r²SCAN predicts that SrCaZnF6 (space group No. 163) has a mean Bader charge (Sr) of 1.75 e, a mean Bader charge (Ca) of 1.67 e, a mean Bader charge (Zn) of 1.51 e and a mean Bader charge (F) of -0.82 e.

r²SCAN predicts that HfAuGa (space group No. 216) has a mean Bader charge (Hf) of 1.83 e, a mean Bader charge (Au) of -1.90 e and a mean Bader charge (Ga) of 0.07 e.

r²SCAN predicts that Na2TiV2S6 (space group No. 12) has a mean Bader charge (Na) of 0.86 e, a mean Bader charge (Ti) of 1.87 e, a mean Bader charge (V) of 1.54 e and a mean Bader charge (S) of -1.11 e.

r²SCAN gives Ca11Al14O32 (space group No. 5) a mean Bader charge (Ca) of 1.62 e, a mean Bader charge (Al) of 2.56 e and a mean Bader charge (O) of -1.67 e.

r²SCAN gives Zr4PdZn (space group No. 97) a mean Bader charge (Zr) of 0.72 e, a mean Bader charge (Pd) of -1.68 e and a mean Bader charge (Zn) of -1.21 e.

r²SCAN predicts that RhTi4S8 (space group No. 12) has a mean Bader charge (Rh) of 0.52 e, a mean Bader charge (Ti) of 1.78 e and a mean Bader charge (S) of -0.95 e.

r²SCAN predicts that Pb3RuO7 (space group No. 65) has a mean Bader charge (Pb) of 1.79 e, a mean Bader charge (Ru) of 2.08 e and a mean Bader charge (O) of -1.06 e.

r2SCAN+rVV10 predicts that PbSeCl (space group No. 12) has a mean Bader charge (Pb) of 1.15 e, a mean Bader charge (Se) of -0.44 e and a mean Bader charge (Cl) of -0.71 e.

r2SCAN+U predicts that SrCoRuO5 (space group No. 15) has a mean Bader charge (Sr) of 1.66 e, a mean Bader charge (Co) of 1.61 e, a mean Bader charge (Ru) of 2.19 e and a mean Bader charge (O) of -1.09 e.

r2SCAN+rVV10 gives PtTe2F (space group No. 12) a mean Bader charge (Pt) of -0.52 e, a mean Bader charge (Te) of 0.63 e and a mean Bader charge (F) of -0.74 e.

r²SCAN gives Tl6CdF8 (space group No. 148) a mean Bader charge (Tl) of 0.81 e, a mean Bader charge (Cd) of 1.47 e and a mean Bader charge (F) of -0.79 e.

r²SCAN gives CrRh (space group No. 65) a mean Bader charge (Cr) of 0.83 e and a mean Bader charge (Rh) of -0.83 e.

r2SCAN+U predicts that LiAgCoCl6 (space group No. 15) has a mean Bader charge (Li) of 0.91 e, a mean Bader charge (Ag) of 0.91 e, a mean Bader charge (Co) of 1.29 e and a mean Bader charge (Cl) of -0.52 e.

r2SCAN+rVV10 gives C3H12BN (space group P21/c) a mean Bader charge (C) of 0.11 e, a mean Bader charge (H) of -0.08 e, a mean Bader charge (B) of 1.93 e and a mean Bader charge (N) of -1.29 e.

r²SCAN predicts that La2Ag3Al5 (space group No. 72) has a mean Bader charge (La) of 1.47 e, a mean Bader charge (Ag) of -1.82 e and a mean Bader charge (Al) of 0.51 e.

r²SCAN predicts that SrPd3S4 (space group No. 223) has a mean Bader charge (Sr) of 1.50 e, a mean Bader charge (Pd) of 0.37 e and a mean Bader charge (S) of -0.65 e.